First-principles data

r2SCAN predicts that orthorhombic ordered Sr0.5Ca0.5Ag (Amm2, #38) has a states at the Fermi level per eV per atom of its element (Sr 4d) of 0.79, a states at the Fermi level per eV per atom of its element (Ca 3d) of 0.55 and a states at the Fermi level per eV per atom of its element (Ag 4d) of 0.029.
r2SCAN predicts that orthorhombic CaCuSi2 (Cmcm, #63) has a formation energy of -0.42 eV per atom.
r2SCAN+U predicts that Ca4FeO5 (C2/m) has a field gradient Vzz (Fe) of 14.2 ×10²¹ V/m² and a field gradient's asymmetry (Fe) of 0.08.
r2SCAN+rVV10 predicts that rhombohedral Ba2CuGa (R3m, #160) has a field gradient Vzz (Cu) of 6.24 ×10²¹ V/m², a field gradient's asymmetry (Cu) of 0.00, a quadrupole coupling size (Cu) of 33.2 MHz, a highest NQR line (Cu) of 16.6 MHz, a field gradient Vzz (Ga) of 0.87 ×10²¹ V/m² and a field gradient's asymmetry (Ga) of 0.00.
r2SCAN predicts that monoclinic Sr2NiZn2 (C2/m, #12) has an elastic constant (C11) of 53.5 GPa, an elastic constant (C12) of 26.8 GPa, an elastic constant (C13) of 19.7 GPa, an elastic constant (C22) of 55.1 GPa, an elastic constant (C23) of 33.7 GPa and an elastic constant (C33) of 49.7 GPa.
r2SCAN gives tetragonal Zr2PdGe2 (P4/mbm, #127) an interband ε2 (0.5 eV) of 37, an interband ε2 (0.75 eV) of 36, an interband ε2 (1 eV) of 38, an interband ε2 (1.25 eV) of 31, an interband ε2 (1.5 eV) of 23 and an interband ε2 (2 eV) of 16.
r2SCAN gives tetragonal manganese borohydride (I4_1/acd, #142) a gap slope with pressure of -92.4 meV/GPa, a computed gap slope with log volume of 2.75 eV, a computed least direct gap slope with log volume of 2.75 eV, a log moment slope with log volume of 0.07 and a hydrostatic bulk modulus of 29.8 GPa.
r2SCAN+U gives triclinic InV2O6 (P-1, #2) a log moment slope with log volume of 0.44 and a hydrostatic bulk modulus of 137 GPa.
r2SCAN+rVV10 with HSE06 band edges gives Pm-3m NiAl(110) on R3c Ag3AsSe3(11-20) (remark: this method failed a lab check: a barrier's change between two metals on one substrate) an electron barrier of 0.944 eV and a hole barrier of 0.403 eV.
r2SCAN with HSE06 band edges gives chlorine replacing oxygen (Cl_O) in trigonal Sm2O2(CN2) (P-3m1, #164) (remark: further charges may be stable) a zero phonon line (hole capture at charge 0) of 4.33 eV, a relaxation energy (hole capture at charge 0) of 0.83 eV, a mean phonon energy (hole capture at charge 0) of 56 meV, a lower bound on the Huang Rhys factor (hole capture at charge 0) of 14.9, a classical barrier to nonradiative capture (hole capture at charge 0) of 3.69 eV and an emission peak if radiative (hole capture at charge 0) of 3.50 eV.
r2SCAN+rVV10 predicts that tetragonal Cs2LiAgCl4 (P4mm, #99) has a distance to the next valence band of 1.01 eV.
r2SCAN+rVV10 with HSE06 band edges predicts that the Na2Se(111) [Fm-3m]/ZrO2(111) [Fm-3m] heterojunction has a valence offset (film less substrate) of 3.07 eV and a conduction offset (film less substrate) of 1.02 eV.
r2SCAN gives tetragonal Tl2SeCl4Br2 (I4/mmm, #139) (+3% biaxial strain in the (001) plane) an electron effective mass of 0.49 electron masses.
r2SCAN+rVV10 gives In2S3(001) [I4_1/amd] grown on AlAs(100) [F-43m] a work of separation of 1.75 J/m², a shortest distance across of 2.25 Å and an interface dipole of 0.79 eV.
r2SCAN gives orthorhombic Ag2BrF2 (Immm, #71) a plasma frequency of 2.77 eV, a rms Fermi velocity of 3.48 ×10⁵ m/s, a resistivity times mean free path of 24.7 ×10⁻¹⁶ Ω m², a lowest plasma frequency of 0.55 eV, a highest plasma frequency of 4.57 eV and a resistivity times mean free path along best axis of 9.58 ×10⁻¹⁶ Ω m².
r2SCAN gives Pd3Ag2Sn (Cmmm) a colour CIELAB (L*) of 80, a colour CIELAB (a*) of -1, a colour CIELAB (b*) of 3 and a colour CIELAB (C*) of 3.
LDA predicts that La2MnO4 (I4/mmm) (remark: not the ground state) has a density of states within about 0.2 eV of the Fermi level of 0.427 states/eV per atom, a spin polarisation near the Fermi level of -75.97 % and a largest spin moment on one atom of 3.283 μB.
r2SCAN+rVV10 with HSE06 band edges predicts that the Ca2ZnN2(001) [I4/mmm]/BiVO4(010) [Pbcn] heterojunction has a valence offset (film less substrate) of 2.76 eV.
r2SCAN gives cubic CaYPd4 (F-43m, #216) a reflectance (450 nm) of 52 %, a reflectance (550 nm) of 53 %, a reflectance (633 nm) of 57 % and a reflectance (650 nm) of 58 %.
r2SCAN predicts that Li7CuAl8O16 (R-3m) has a hole self-trapping energy of 1.23 eV and a depth of the self-trapped hole's level of 2.48 eV.
r2SCAN predicts that Na2Cd3O4 (C2/m) has an electrons per atom (filled shells, Cd 4d) of 9.9, a band centre from the valence band top (filled shells, Cd 4d) of -6.97 eV, an electrons per atom (filled shells, O 2p) of 5.3 and a band centre from the valence band top (filled shells, O 2p) of -1.93 eV.
r2SCAN predicts that rhombohedral Zr3TaZn8 (R3m, #160) has a field gradient Vzz (Ta) of 8.18 ×10²¹ V/m², a field gradient's asymmetry (Ta) of 0.00, a quadrupole coupling size (Ta) of 627 MHz and a highest NQR line (Ta) of 134 MHz.
r2SCAN+rVV10 predicts that Sn(110) [I4_1/amd] grown on Rb2O(111) [Fm-3m] (remark: this method failed a lab check: work of separation) has a work of separation of 0.48 J/m².
r2SCAN predicts that tetragonal YPd4Au8 (I4/mmm, #139) has an interband ε2 (3 eV) of 12 and an interband ε2 (5 eV) of 5.6.